First-principles data

crystal	space group	method	result
BiPbIn	P63mc	r²SCAN+rVV10	volume of the unit cell 179.9 Å³; number of formula units Z 2; volume per atom 29.98 Å³
ZrTaNbN	P4mm	DFT-PBEsol	unit cell volume (Z = 2) 120.0 Å³; volume per atom 15.00 Å³
Sn6V2Nb	C222	PET-OMat-S (machine-learned potential)	volume of the unit cell 365.3 Å³; number of formula units Z 2
CuY3	P4/mmm	DFT (LDA)	unit cell volume 98.08 Å³; number of atoms in the cell 4
C15 Cr2Zr	-	HSE03	volume of the conventional unit cell (24 atoms) 353.0 Å³
Mo5VGe2	P-4m2	DFT (r2SCAN)	cell volume V (Z = 1) 117.8 Å³
Ba3Ta2O7	I4/mmm	r²SCAN+rVV10	volume of the unit cell (Z = 2) 357.4 Å³
Al4Co5Ge	P4/mmm	DFT-PBEsol	unit cell volume 113.6 Å³; number of formula units Z 1
ZrCu5	F-43m	DFT-PBEsol	unit cell volume (24 atoms) 313.9 Å³
C15 Zn2Hf	-	DFT-PBE	unit cell volume 396.7 Å³; number of formula units Z 8
InAl3Br12	C2	rev-vdW-DF2	unit cell volume 902.5 Å³; number of formula units Z 2; volume per atom 28.20 Å³
beta-Si3N4	-	PET-OMAD-S (machine-learned potential)	cell volume (14 atoms) 146.8 Å³; volume per atom 10.49 Å³
IrOs3Ta12	I4/mmm	DFT-PBEsol	cell volume V 532.9 Å³; number of atoms in the cell 32; volume per atom 16.65 Å³
TiNbO4	Cmmm	SevenNet-l3i5 (machine-learned potential)	cell volume V (12 atoms) 137.8 Å³; volume per atom 11.48 Å³
ordered Y2Al0.5Ga0.5N3	Cm	SevenNet-l3i5 (machine-learned potential)	unit-cell volume 375.6 Å³; number of atoms in the cell 24
NbNaS2	P63/mmc	hybrid DFT (HSE06)	cell volume V (Z = 2) 141.2 Å³
Au4In3Sb	Pmm2	BLYP	cell volume V (Z = 1) 199.9 Å³
C30H36B2O4	P-1	r²SCAN+rVV10	conventional cell volume 607.7 Å³; number of atoms in the cell 72; volume per atom 8.440 Å³
TaKSi3O9	P-6c2	DFT (r2SCAN)	conventional cell volume (28 atoms) 392.0 Å³; volume per atom 14.00 Å³
CuHg5	P4/mmm	r²SCAN+D4+SOC	unit cell volume (6 atoms) 127.9 Å³; volume per atom 21.31 Å³
SnBr2	Pnma	r²SCAN+rVV10	volume of the conventional unit cell 374.8 Å³; number of atoms in the cell 12
RuZn2Al6	P-62m	DFT-PBEsol	volume of the unit cell 136.7 Å³; number of formula units Z 1
PtB	P4/nmm	DFT (r2SCAN)	cell volume V 46.39 Å³; number of formula units Z 2
Cr3Si-type Mo3Si	-	DFT-PBEsol	volume of the unit cell (Z = 2) 115.2 Å³
Ga6P3As2Sb	Pmm2	GFN1-xTB (tight binding)	cell volume (12 atoms) 287.6 Å³
Ga4PtRu3	R-3m	DFT (r2SCAN)	conventional cell volume (hexagonal axes, Z = 3) 329.1 Å³; volume per atom 13.71 Å³
CaY2Sn2	P4/mbm	DFT-PBE	unit cell volume 291.3 Å³; number of formula units Z 2; volume per atom 29.13 Å³
AuSeO3Br	P-1	r²SCAN+rVV10	cell volume 438.5 Å³; number of atoms in the cell 24
AlBP2	C2/m	rev-vdW-DF2	conventional cell volume 252.2 Å³; number of formula units Z 4
CsCl-type InPd	-	DFT-PBEsol	unit-cell volume (2 atoms) 34.30 Å³; volume per atom 17.15 Å³
Al4N3Sb	Pm	PET-OMat-S (machine-learned potential)	unit-cell volume 122.9 Å³; number of formula units Z 1
ordered Ti3Mo0.5W1.5Al	I4mm	PET-OMat-S (machine-learned potential)	conventional cell volume 388.5 Å³; number of atoms in the cell 24